Simulation summary

K4Np3O12Rb [I4/mmm] | r2SCAN+U | unit cell volume (Z = 2): 675.2 Å³
Bi2CuLaSe5 [P3m1] | PBE+D3(BJ) | cell volume V (Z = 1): 241.7 Å³
LuAl(BO3)2 [R-3] | PBE0 | volume of the conventional unit cell (hexagonal axes, Z = 3): 285.3 Å³ | volume per atom: 9.510 Å³
monoclinic NiCo2Se4 [C2/m] | SevenNet-l3i5 (machine-learned potential) | volume of the unit cell: 231.4 Å³ | number of atoms in the cell: 14 | volume per atom: 16.53 Å³
Sr3PbSb2O [I4mm] | r2SCAN | cell volume V: 418.9 Å³ | number of atoms in the cell: 14
Ag2Br3INa2 [P4/mmm] | r2SCAN+SOC | conventional cell volume: 212.8 Å³ | number of atoms in the cell: 8
CoGeTi [Pnma] | r2SCAN | unit-cell volume (12 atoms): 164.4 Å³ | volume per atom: 13.70 Å³
cadmoselite (cadmium selenide) | PBE+D3(BJ) | volume of the unit cell: 113.6 Å³ | number of atoms in the cell: 4
BiFeGa2O6 [R3] | r2SCAN (remark: not the ground state) | cell volume (hexagonal axes, Z = 3): 331.2 Å³ | volume per atom: 11.04 Å³
La2AuAl6Ge4 [R-3m] | r2SCAN | cell volume (hexagonal axes): 836.2 Å³ | number of formula units Z: 3
CaCs2F2H2 [I4/mmm] | optB88-vdW | conventional cell volume: 313.9 Å³ | number of formula units Z: 2
Ag2MnO8Se2 [C2/c] | PBE+U | volume of the unit cell: 776.9 Å³ | number of atoms in the cell: 52